{"formula": "Pr2CuSb4", "sg": "P-4m2, no. 115", "xc": "GGA-PBEsol", "volume of the conventional unit cell [Å³]": 182.7, "number of formula units Z": 1}
{"formula": "PbEr2S4", "sg": "Pnma, no. 62", "xc": "r²SCAN", "unit cell volume [Å³]": 674.8, "number of atoms in the cell": 28}
{"formula": "LiAlSi", "sg": "F-43m", "xc": "GGA-PBEsol", "unit cell volume (12 atoms) [Å³]": 205.2, "volume per atom [Å³]": 17.10}
{"formula": "Cu2InGaO4", "sg": "Pnnm, no. 58", "xc": "r²SCAN", "unit cell volume [Å³]": 195.8, "number of formula units Z": 2}